Simulation summary

crystal & space group & case & method & remark & result \\
\hline
rhombohedral intermetallic La$_{3}$Pd$_{4}$ & R-3 & (11-20)-oriented surface, La-terminated, with Pd beneath & r2SCAN meta-GGA & - & work function φ 2.62 eV \\
La$_{3}$In/Cd$_{2}$SeTe(001) contact & - & - & r²SCAN with HSE06 band edges & this method failed its lab check & electron injection barrier -0.15 eV; hole injection barrier 1.25 eV \\
SrSi2 & P-3m1 & - & DFT (PBEsol) & - & second-order elastic constant C$_{33}$ 67.95 GPa; second-order elastic constant C$_{44}$ 47.20 GPa; highest Γ-point phonon frequency of the simulation cell 421.4 cm-1; ν (Hill average) 0.240; longitudinal sound speed in the polycrystalline material 5.569 km/s; transverse sound velocity v$_{t}$ of the polycrystalline aggregate 3.256 km/s \\
hexagonal intermetallic RaGa$_{2}$ & P6/mmm & - & r2SCAN meta-GGA & - & real dielectric function ε$_{1}$(633 nm) 4.7; imaginary permittivity ε″ at 633 nm 8.2 \\
orthorhombic ZrNbSi (zirconium niobium silicide) & Pnma & - & isotropic Eliashberg theory in r²SCAN & - & isotropic Migdal–Eliashberg critical temperature 0.0 K \\
monoclinic RbCm$_{2}$F$_{8}$ & C2/m & - & r2SCAN meta-GGA & - & ΔH$_{f}$ (incl. SOC) -3.771 eV per atom; density of states at the Fermi level with spin-orbit coupling 0.71 per eV per atom \\
tetragonal LaRhZnGe$_{2}$ (lanthanum rhodium zinc germanide) & I-4m2 & - & r2SCAN meta-GGA & metallic, and in good metals electrons carry most of the heat & electronic thermal conductivity from the Wiedemann–Franz law at 300 K 13 W/m·K; B/G 2.45; longitudinal sound velocity v$_{L}$ 4.58 km/s; transverse sound velocity 2.35 km/s; Debye sound velocity v$_{D}$ 2.64 km/s; characteristic Debye temperature Θ 294 K; minimum lattice thermal conductivity 0.73 W/m·K \\
orthorhombic intermetallic ScMgNi & Cmcm & - & r2SCAN meta-GGA & - & cell volume per atom 18.6 A^3/atom \\
amorphous Zr$_{0.3333}$O$_{0.6667}$ & - & sodium in an interstitial position (Na$_\text{i}$) & HSE06 hybrid DFT & this method failed its lab check; a learned potential made the glass; the carrier often lies away from the defect & standard deviation over sites of the +1/0 transition level above the valence band edge 0.19 eV \\
orthorhombic BiEuBa$_{2}$Na$_{3}$Sb$_{2}$ & Amm2 & - & r²SCAN+rVV10 & - & energy above hull (E$_{hull}$) 6 meV per atom; cohesive energy per atom 3.04 eV per atom; volumetric mass density 5.19 g/cm3; ΔH$_{f}$ (incl. SOC) -0.996 eV per atom \\
Cu2TaO4 & Cc & - & r²SCAN+rVV10 & - & computed bandgap energy 0.00 eV \\
modified pyrochlore Fe$_{2}$RbF$_{6}$ & - & at 300 kelvin & r²SCAN+U & - & lattice thermal conductivity 1.3 W/m·K; monoisotopic lattice thermal conductivity 1.3 W/m·K; lattice contribution to the thermal conductivity with 100 nm grains 1.2 W/m·K; thermal diffusivity α (lattice only) 0.51 mm²/s; heat capacity at constant volume (C$_{v}$) 2.45 MJ/(m³ K); anharmonic phonon linewidth as a percentage of phonon frequency (weighted by heat capacity) 5.2 \\
Zr6Fe2Cu & Immm & - & r2SCAN meta-GGA & - & computed bandgap energy 0.00 eV \\
Ca3Ce2ThN6 & C2/m & - & r2SCAN meta-GGA & - & shear modulus 73.5 GPa; tensile modulus 186 GPa; Poisson's ratio ν 0.26; volumetric mass density 6.16 g/cm3; hydrostatic bulk modulus 129 GPa; universal anisotropy 0.31 \\
cubic intermetallic Pt$_{7}$Zn & Fm-3m & - & PET-OMat-S (machine-learned potential) & - & minimum optical phonon frequency ω$_{min}$ at the Γ point (imaginary modes negative) 64.64 cm-1 \\
monoclinic CuNiF$_{4}$ (copper nickel fluoride) & P2$_{1}$/c & - & r²SCAN+U & - & elastic modulus c$_{44}$ 46.4 GPa; elastic modulus c$_{55}$ 34.1 GPa; elastic modulus c$_{66}$ 83.9 GPa; elastic modulus c$_{15}$ 14.6 GPa; elastic modulus c$_{25}$ -4.3 GPa; elastic modulus c$_{35}$ 15.7 GPa \\